| Formula | Symmetry | System | Theory | Result |
|---|---|---|---|---|
| La2SH4 | R-3m | on the lattice of Ac2SH4 | GGA-PBEsol | lowest q = 0 optical phonon frequency ν_opt (minus sign if imaginary) 71.91 cm⁻¹; average ε∞ 7.016; directionally averaged long-wavelength refractive index 2.649; extraordinary minus ordinary refractive index -0.094 |
| wolframite-type O4ScTa | P2/c | uniaxial [010] strain of -3% | r²SCAN | lowest q = 0 optical phonon frequency ν_opt (minus sign if imaginary) 115.9 cm⁻¹; average ε∞ 4.691; directionally averaged long-wavelength refractive index 2.166 |
| CN3Nb2W2 | P3m1 | - | GGA-PBEsol | lowest q = 0 optical phonon frequency ν_opt (minus sign if imaginary) 106.5 cm⁻¹; basal-plane ρe-ph at room temperature 10.59 μΩ·cm; phonon-limited resistivity along the c axis at room temperature 75.91 μΩ·cm; e-ph coupling constant 0.370; mean free path of electrons at room temperature 8.950 nm |
| Cu2GaInO4 | C2/m | - | GGA-PBEsol | lowest q = 0 optical phonon frequency ν_opt (minus sign if imaginary) 94.22 cm⁻¹ |